First-principles data

- beta-manganese(IV) oxide in P4₂/mnm: SevenNet-0 (machine-learned potential) (remark: not the ground state) conventional cell volume 58.46 Å³, number of atoms in the cell 6
- SrMg₂N₂ in P3̄m1: r2SCAN conventional cell volume 71.70 Å³, number of atoms in the cell 5, volume per atom 14.34 Å³
- TaNbS₂ in P3̄1m: LDA unit cell volume 176.6 Å³, number of formula units Z 3
- CaMnIrSi₂ in I4̄m2: r2SCAN unit cell volume 165.2 Å³, number of atoms in the cell 10
- YGaMoO₆ in P2₁/c: r2SCAN unit cell volume 538.6 Å³, number of formula units Z 4
- Sr2AuN in R-3m: PBEsol+D3 volume of the unit cell (hexagonal axes, Z = 3) 272.5 Å³
- Hf2Mn2In in Cmmm: r2SCAN cell volume 189.9 Å³, number of formula units Z 2, volume per atom 18.99 Å³
- RuFe₃Sn₄ in R3: PET-OMat-S (machine-learned potential) cell volume V (hexagonal axes) 413.1 Å³, number of atoms in the cell 24, volume per atom 17.21 Å³
- KCa(CO3)F in P-6m2: r2SCAN unit cell volume 99.61 Å³, number of formula units Z 1
- Pd₄ZnSi in Pnma: r2SCAN unit-cell volume (24 atoms) 340.8 Å³
- Sr2IrSnO6 in P4/mmm: PBEsol unit-cell volume (Z = 1) 128.7 Å³, volume per atom 12.87 Å³
- CaPb₂F₆ in I4/mmm: r2SCAN unit cell volume 287.8 Å³, number of atoms in the cell 18
- AgCu₂AsTe₄ in I4̄2m: r2SCAN unit-cell volume (Z = 2) 448.3 Å³
- Ba₃YZn₄ in P4/mmm: r2SCAN cell volume V 243.3 Å³, number of atoms in the cell 8
- LiRuF₆ in P312: SevenNet-0 (machine-learned potential) conventional cell volume (Z = 1) 104.3 Å³
- zinc-blende CdSe in F-43m: mBEEF unit cell volume 234.4 Å³, number of atoms in the cell 8